r²SCAN+rVV10 with HSE06 band edges gives Cl on O's site in Au2O(SeO3)2 (Pba2) (site 2a at 0 0 0.69) a free-to-bound emission linewidth at room temperature (hole capture in charge state 0) of 0.41 eV. r2SCAN gives Sc8Ge3SbTe4 (R-3m) a reflectance at a wavelength of 450 nm of 38 %, a reflectance at a wavelength of 550 nm of 39 %, a reflectance at a wavelength of 633 nm of 45 % and a reflectance at a wavelength of 650 nm of 46 %.